{"formula": "CuZn2AlTe4", "sg": "I-42m", "xc": "r2SCAN and r2SCAN+rVV10", "remark": "signs depend on the cell's orientation", "lattice contribution to the linear electro-optic coefficient r41 [pm/V]": -0.31, "lattice contribution to the linear electro-optic coefficient r63 [pm/V]": -0.14}
{"formula": "SrB5O7F3", "sg": "Cmc2_1", "xc": "r2SCAN", "remark": "signs depend on the cell's orientation", "lattice contribution to the linear electro-optic coefficient r51 [pm/V]": 0.56, "lattice contribution to the linear electro-optic coefficient r13 [pm/V]": 0.34, "lattice contribution to the linear electro-optic coefficient r33 [pm/V]": -0.07, "lattice contribution to the linear electro-optic coefficient r42 [pm/V]": -0.05, "lattice contribution to the linear electro-optic coefficient r23 [pm/V]": 0.27}
{"formula": "BaSrMg2F8", "sg": "I-4", "xc": "r2SCAN", "remark": "signs depend on the cell's orientation", "lattice contribution to the linear electro-optic coefficient r51 [pm/V]": 0.35, "lattice contribution to the linear electro-optic coefficient r13 [pm/V]": 0.18, "lattice contribution to the linear electro-optic coefficient r41 [pm/V]": 0.04, "lattice contribution to the linear electro-optic coefficient r63 [pm/V]": 0.04}
{"formula": "Ba2NdAlO5", "sg": "P2_1", "xc": "r2SCAN", "remark": "signs depend on the cell's orientation", "lattice contribution to the linear electro-optic coefficient r22 [pm/V]": 5.03, "lattice contribution to the linear electro-optic coefficient r61 [pm/V]": -1.37, "lattice contribution to the linear electro-optic coefficient r12 [pm/V]": -1.30, "lattice contribution to the linear electro-optic coefficient r43 [pm/V]": -1.03, "lattice contribution to the linear electro-optic coefficient r32 [pm/V]": -0.88, "lattice contribution to the linear electro-optic coefficient r52 [pm/V]": -0.86}
{"formula": "PtSi3As2", "sg": "P1", "xc": "r2SCAN", "remark": "signs depend on the cell's orientation", "lattice contribution to the linear electro-optic coefficient r12 [pm/V]": -0.01, "lattice contribution to the linear electro-optic coefficient r61 [pm/V]": -0.02, "lattice contribution to the linear electro-optic coefficient r21 [pm/V]": 0.09, "lattice contribution to the linear electro-optic coefficient r62 [pm/V]": -0.07, "lattice contribution to the linear electro-optic coefficient r52 [pm/V]": -0.01, "lattice contribution to the linear electro-optic coefficient r41 [pm/V]": -0.06}
{"formula": "Mg3B7O13F boracite", "xc": "r2SCAN", "remark": "signs depend on the cell's orientation", "lattice contribution to the linear electro-optic coefficient r33 [pm/V]": 0.67, "lattice contribution to the linear electro-optic coefficient r51 [pm/V]": 0.03, "lattice contribution to the linear electro-optic coefficient r22 [pm/V]": -0.09, "lattice contribution to the linear electro-optic coefficient r13 [pm/V]": 0.21}
{"formula": "BaSrZnP2", "sg": "Cmc21", "xc": "r2SCAN and r2SCAN+rVV10", "remark": "signs depend on the cell's orientation", "lattice contribution to the linear electro-optic coefficient r33 [pm/V]": 1.64, "lattice contribution to the linear electro-optic coefficient r23 [pm/V]": -1.35, "lattice contribution to the linear electro-optic coefficient r13 [pm/V]": -0.57, "lattice contribution to the linear electro-optic coefficient r51 [pm/V]": -0.43, "lattice contribution to the linear electro-optic coefficient r42 [pm/V]": -0.65}
{"formula": "ordered Hf0.75Ti0.25O2", "sg": "I-42m", "xc": "r2SCAN", "remark": "signs depend on the cell's orientation", "lattice contribution to the linear electro-optic coefficient r41 [pm/V]": -1.40, "lattice contribution to the linear electro-optic coefficient r63 [pm/V]": 0.39}
{"formula": "Zr2RuPtSb2", "sg": "I-42d", "xc": "r2SCAN", "remark": "signs depend on the cell's orientation", "lattice contribution to the linear electro-optic coefficient r63 [pm/V]": 1.21, "lattice contribution to the linear electro-optic coefficient r41 [pm/V]": 0.98}
{"formula": "ZnGaPS", "sg": "R3m", "xc": "r2SCAN", "remark": "signs depend on the cell's orientation", "lattice contribution to the linear electro-optic coefficient r33 [pm/V]": 0.45, "lattice contribution to the linear electro-optic coefficient r22 [pm/V]": -0.12, "lattice contribution to the linear electro-optic coefficient r51 [pm/V]": 0.09, "lattice contribution to the linear electro-optic coefficient r13 [pm/V]": 0.03}
{"formula": "MgGa2S4", "sg": "I-4", "xc": "r2SCAN", "remark": "signs depend on the cell's orientation", "lattice contribution to the linear electro-optic coefficient r41 [pm/V]": 0.20, "lattice contribution to the linear electro-optic coefficient r63 [pm/V]": -0.05, "lattice contribution to the linear electro-optic coefficient r13 [pm/V]": 0.04, "lattice contribution to the linear electro-optic coefficient r51 [pm/V]": -0.16}
{"formula": "K3TaF8", "sg": "P6_3mc", "xc": "r2SCAN", "remark": "signs depend on the cell's orientation", "lattice contribution to the linear electro-optic coefficient r33 [pm/V]": 0.02, "lattice contribution to the linear electro-optic coefficient r51 [pm/V]": -0.14, "lattice contribution to the linear electro-optic coefficient r13 [pm/V]": -0.02}
{"formula": "defect chalcopyrite ZnGa2Se4", "xc": "r2SCAN", "remark": "signs depend on the cell's orientation", "lattice contribution to the linear electro-optic coefficient r41 [pm/V]": -0.20, "lattice contribution to the linear electro-optic coefficient r63 [pm/V]": -0.07, "lattice contribution to the linear electro-optic coefficient r51 [pm/V]": 0.11, "lattice contribution to the linear electro-optic coefficient r13 [pm/V]": 0.06}
{"formula": "rhombohedral Zn3B7O13Cl boracite", "xc": "r2SCAN", "remark": "signs depend on the cell's orientation", "lattice contribution to the linear electro-optic coefficient r33 [pm/V]": -0.65, "lattice contribution to the linear electro-optic coefficient r22 [pm/V]": 0.08, "lattice contribution to the linear electro-optic coefficient r13 [pm/V]": 0.16, "lattice contribution to the linear electro-optic coefficient r51 [pm/V]": 0.11}
{"formula": "CaLaAsTe", "sg": "R3m", "xc": "r2SCAN and r2SCAN+rVV10", "remark": "signs depend on the cell's orientation", "lattice contribution to the linear electro-optic coefficient r13 [pm/V]": -1.60, "lattice contribution to the linear electro-optic coefficient r51 [pm/V]": -1.61, "lattice contribution to the linear electro-optic coefficient r33 [pm/V]": -1.86, "lattice contribution to the linear electro-optic coefficient r22 [pm/V]": 0.20}
{"formula": "SrHfGe2O7", "sg": "C2", "xc": "r2SCAN", "remark": "signs depend on the cell's orientation", "lattice contribution to the linear electro-optic coefficient r43 [pm/V]": -1.89, "lattice contribution to the linear electro-optic coefficient r32 [pm/V]": -1.52, "lattice contribution to the linear electro-optic coefficient r41 [pm/V]": 1.23, "lattice contribution to the linear electro-optic coefficient r52 [pm/V]": 0.60, "lattice contribution to the linear electro-optic coefficient r61 [pm/V]": 0.57, "lattice contribution to the linear electro-optic coefficient r22 [pm/V]": -0.51}
{"formula": "SrScSi4N7", "sg": "P6_3mc", "xc": "r2SCAN", "remark": "signs depend on the cell's orientation", "lattice contribution to the linear electro-optic coefficient r33 [pm/V]": 0.50, "lattice contribution to the linear electro-optic coefficient r13 [pm/V]": -0.13, "lattice contribution to the linear electro-optic coefficient r51 [pm/V]": 0.01}
{"formula": "Ag3Mg2SbO6", "sg": "P3_112", "xc": "r2SCAN", "remark": "signs depend on the cell's orientation", "lattice contribution to the linear electro-optic coefficient r22 [pm/V]": 0.00, "lattice contribution to the linear electro-optic coefficient r41 [pm/V]": 0.00}
{"formula": "Cd2SnGeP4", "sg": "I-4", "xc": "r2SCAN", "remark": "signs depend on the cell's orientation", "lattice contribution to the linear electro-optic coefficient r63 [pm/V]": 0.42, "lattice contribution to the linear electro-optic coefficient r41 [pm/V]": 0.40, "lattice contribution to the linear electro-optic coefficient r51 [pm/V]": -0.02, "lattice contribution to the linear electro-optic coefficient r13 [pm/V]": -0.08}
{"formula": "Y2GeWO8", "sg": "I-4", "xc": "r2SCAN", "remark": "signs depend on the cell's orientation", "lattice contribution to the linear electro-optic coefficient r41 [pm/V]": -2.58, "lattice contribution to the linear electro-optic coefficient r63 [pm/V]": -2.15, "lattice contribution to the linear electro-optic coefficient r13 [pm/V]": -1.74, "lattice contribution to the linear electro-optic coefficient r51 [pm/V]": -0.90}
{"formula": "AlNbO4", "sg": "Pnc2", "xc": "r2SCAN", "remark": "signs depend on the cell's orientation", "lattice contribution to the linear electro-optic coefficient r33 [pm/V]": 4.60, "lattice contribution to the linear electro-optic coefficient r51 [pm/V]": 3.07, "lattice contribution to the linear electro-optic coefficient r42 [pm/V]": 2.17, "lattice contribution to the linear electro-optic coefficient r13 [pm/V]": 1.48, "lattice contribution to the linear electro-optic coefficient r23 [pm/V]": 1.61}
{"formula": "Na6PbO5", "sg": "I4mm", "xc": "r2SCAN", "remark": "signs depend on the cell's orientation", "lattice contribution to the linear electro-optic coefficient r33 [pm/V]": -2.11, "lattice contribution to the linear electro-optic coefficient r13 [pm/V]": 0.30, "lattice contribution to the linear electro-optic coefficient r51 [pm/V]": 0.41}
{"formula": "SrAl2As2O7", "sg": "R32", "xc": "r2SCAN", "remark": "signs depend on the cell's orientation", "lattice contribution to the linear electro-optic coefficient r11 [pm/V]": -0.34, "lattice contribution to the linear electro-optic coefficient r41 [pm/V]": -0.10}
{"formula": "Na2NiO2", "sg": "Cmc21", "xc": "r2SCAN and r2SCAN+U", "remark": "signs depend on the cell's orientation", "lattice contribution to the linear electro-optic coefficient r51 [pm/V]": -0.81, "lattice contribution to the linear electro-optic coefficient r33 [pm/V]": -0.12, "lattice contribution to the linear electro-optic coefficient r13 [pm/V]": -0.09, "lattice contribution to the linear electro-optic coefficient r42 [pm/V]": -0.21, "lattice contribution to the linear electro-optic coefficient r23 [pm/V]": -0.10}
{"formula": "Y2Ag2Te3S", "sg": "Cm", "xc": "r2SCAN and r2SCAN+rVV10", "remark": "signs depend on the cell's orientation", "lattice contribution to the linear electro-optic coefficient r33 [pm/V]": -2.59, "lattice contribution to the linear electro-optic coefficient r11 [pm/V]": 1.23, "lattice contribution to the linear electro-optic coefficient r42 [pm/V]": -1.45, "lattice contribution to the linear electro-optic coefficient r23 [pm/V]": -1.30, "lattice contribution to the linear electro-optic coefficient r31 [pm/V]": -0.60, "lattice contribution to the linear electro-optic coefficient r53 [pm/V]": -0.50}
{"formula": "CuAl5Se8", "sg": "C2", "xc": "r2SCAN", "remark": "signs depend on the cell's orientation", "lattice contribution to the linear electro-optic coefficient r12 [pm/V]": -0.26, "lattice contribution to the linear electro-optic coefficient r61 [pm/V]": -0.22, "lattice contribution to the linear electro-optic coefficient r32 [pm/V]": 0.26, "lattice contribution to the linear electro-optic coefficient r43 [pm/V]": 0.26, "lattice contribution to the linear electro-optic coefficient r22 [pm/V]": -0.11, "lattice contribution to the linear electro-optic coefficient r52 [pm/V]": 0.03}
{"formula": "RbCd(NO2)3", "sg": "R3", "xc": "r2SCAN", "remark": "signs depend on the cell's orientation", "lattice contribution to the linear electro-optic coefficient r33 [pm/V]": -0.34, "lattice contribution to the linear electro-optic coefficient r13 [pm/V]": 0.04, "lattice contribution to the linear electro-optic coefficient r51 [pm/V]": -0.24, "lattice contribution to the linear electro-optic coefficient r41 [pm/V]": -1.07, "lattice contribution to the linear electro-optic coefficient r11 [pm/V]": -0.01, "lattice contribution to the linear electro-optic coefficient r22 [pm/V]": -0.05}
{"formula": "BeSnAsP", "sg": "I2_12_12_1", "xc": "r2SCAN", "remark": "signs depend on the cell's orientation", "lattice contribution to the linear electro-optic coefficient r63 [pm/V]": 0.09, "lattice contribution to the linear electro-optic coefficient r52 [pm/V]": -0.47, "lattice contribution to the linear electro-optic coefficient r41 [pm/V]": -0.53}
{"formula": "BaSrCaSeO6", "sg": "F-43m", "xc": "r2SCAN", "remark": "signs depend on the cell's orientation", "lattice contribution to the linear electro-optic coefficient r41 [pm/V]": -0.78}
{"formula": "CaMgP2Se6", "sg": "R3", "xc": "r2SCAN and r2SCAN+rVV10", "remark": "signs depend on the cell's orientation", "lattice contribution to the linear electro-optic coefficient r22 [pm/V]": 0.16, "lattice contribution to the linear electro-optic coefficient r33 [pm/V]": -0.21, "lattice contribution to the linear electro-optic coefficient r11 [pm/V]": -0.04, "lattice contribution to the linear electro-optic coefficient r41 [pm/V]": 0.06, "lattice contribution to the linear electro-optic coefficient r13 [pm/V]": 0.02, "lattice contribution to the linear electro-optic coefficient r51 [pm/V]": 0.00}